Crystal; Space group; Functional; Result
MnTi(SO4)3; R3c; r2SCAN+U; magnetic moment per formula unit 0.00 μB
FeS; F-43m; LDA (VWN); total magnetic moment 0.00 μB per formula unit